First-principles data

| Formula | Space group | Functional | Maximum p-type thermoelectric figure of merit at 600 K (κ_L scaled from 300 K) |
|---|---|---|---|
| NaInO2 | R-3m | derived from AMSET without the carriers' screening of phonons (r2SCAN's bands fitted to HSE06's, with spin-orbit coupling), and from the phonons' Boltzmann equation (r2SCAN) | 0.090 |
| ε-InSe | P-6m2 | derived from AMSET without the carriers' screening of phonons (r2SCAN's bands fitted to HSE06's, with spin-orbit coupling), and from the phonons' Boltzmann equation (r2SCAN+rVV10) | 0.114 |
| antiperovskite Mg3SbN | - | derived from AMSET without the carriers' screening of phonons (r2SCAN's bands fitted to HSE06's, with spin-orbit coupling), and from the phonons' Boltzmann equation (r2SCAN+rVV10) | 0.114 |